First-principles data

crystal & space group & system & method & remark & result \\
\hline
sodium barium uranium selenide (Na3Ba2USe6) & C2/m & - & r2SCAN+rVV10 & - & nearest neighbours (U–Se) 2.75 Å; nearest neighbours (Na–Se) 2.98 Å; nearest neighbours (Ba–Se) 3.20 Å \\
hafnium rhodium antimonide (Hf6RhSb2) & P-62m & - & PBEsol + SOC & - & plasma energy 3.4 eV; root mean square Fermi speed 0.40 ×10⁶ m/s; states of both spins at Fermi level 0.55 per eV per atom; electron phonon coupling lambda 0.37; transport electron phonon coupling 0.44; phonon energy below which half of the transport coupling lies 11 meV \\
BSi2As & I-42d & ε_biax = -0.75% in the (001) plane & r²SCAN & - & lowest optical phonon at the zone centre (negative if imaginary) 158.1 cm⁻¹ \\
K2CdPb & Cmcm & electrons & r2SCAN + SOC & The undoped crystal's own electrons and holes change the coefficient by 10 μV/K or more up to 10¹⁸ per cm³ at 300 K, up to 10¹⁹ at 600 K and up to 10²⁰ at 900 K, and the second set's often at heavier doping and lower temperature too. Those values hang on the gap, and on giving electrons and holes the same relaxation time. r2SCAN usually makes a gap too narrow. HSE06 gives these bands a gap of 0.36 eV & highest power factor over relaxation time (300 K) 9.4 ×10¹⁰ W/(m K² s); highest power factor over relaxation time (600 K) 26 ×10¹⁰ W/(m K² s); highest power factor over relaxation time (900 K) 39 ×10¹⁰ W/(m K² s) \\